Simulation summary

Calculations on Ag3AuGa4Te8 (space group No. 7) with r²SCAN+rVV10 yield a lattice thermal conductivity along the a axis at room temperature from the Boltzmann transport equation with r2SCAN of 0.45 W m-1 K-1, a κ_ph(300 K) parallel to b from the Peierls–Boltzmann equation at the r²SCAN level of 0.38 W m-1 K-1, a lattice contribution to the c-axis thermal conductivity at room temperature from Boltzmann transport theory at the r2SCAN level of 0.37 W m-1 K-1, a r2SCAN BTE mean free path Λ_50 at 50% thermal conductivity accumulation at room temperature of 5.4 nm, a mean κ_lat at room temperature with no phonon–isotope scattering (r2SCAN phonon BTE) of 0.40 W m-1 K-1 and a r2SCAN BTE 4ph share of heat-carrying phonon scattering at room temperature of 26.1 %. Calculations on Sr2FeO3 (space group Immm) with r²SCAN+U shifted to the HSE06 gap yield a refractive index n_a at 589 nm of 2.23, a refractive index at 589 nm for light polarized along b of 2.05 and a n_c(589 nm) of 2.03.